DFT results

With DFT-r2SCAN, we obtain for Na$_3$Ce$_3$TiS$_8$ (R-3m) a spin polarisation of current of 100 %.
With DFT-HSE06, we obtain for the (121) facet of HoFeO$_3$ (holmium orthoferrite) (Pnma) (outermost layer O, subsurface 2 O, O and O, from the bulk band edges) (remark: 4f levels left out) a surface electron affinity of 3.6 eV.